Task: estimate the PBEsol result for ZrMoSi (space group P-62m).
Answer: unit cell volume 148.0 Å³ and number of formula units Z 3

Task: estimate the PBEsol result for RbNa2AgO2 (space group I4/mmm).
Answer: unit cell volume (Z = 2) 216.1 Å³

Q: What does r²SCAN+rVV10 give for BiPtAlSe4 (space group Cmc21)?
A: The unit cell volume is 697.5 Å³ and the number of formula units Z is 4.

Task: estimate the r2SCAN result for TiTaC2 (space group R-3m).
Answer: unit cell volume (hexagonal axes, 12 atoms) 127.8 Å³